Calculated properties

We ran DFT-LDA on Ir3P3I5Cl in P31m, No. 157 and found that its unit cell volume is 285.0 Å³ and its number of formula units Z is 1.
When ordered In0.5Al0.5P0.25Sb0.25As0.5 in Pm, No. 6 is calculated with r2SCAN meta-GGA, the unit cell volume is 210.8 Å³ and the number of atoms in the cell is 8.
When ordered Hf1.5Ti0.5CGe in P3m1, No. 156 is calculated with PET-OMat-S (machine-learned potential), the unit cell volume (8 atoms) is 123.2 Å³.
We ran PET-OMAD-S (machine-learned potential) on Hf2N2S in P63/mmc and found that its unit cell volume (10 atoms) is 138.9 Å³ and its volume per atom is 13.89 Å³.